Calculated properties

## Au₃YF₁₂ [R3̄c]
r2SCAN results
remark: without LO-TO splitting
highest-frequency Γ mode without LO–TO splitting: 643 cm-1

## Pd₂KO₃ [R3̄m]
r²SCAN shifted to the HSE06 gap results
calculated onset energy in excess of the band gap E_g: 0.29 eV
lowest photon energy with direct absorption coefficient α_dir ≥ 10 μm⁻¹: 2.77 eV
optical absorption coefficient for vertical transitions at a wavelength of 589 nm: 0.71 per μm
ideal solar cell efficiency for a 0.5 μm thick absorber with direct absorption only: 12.2 %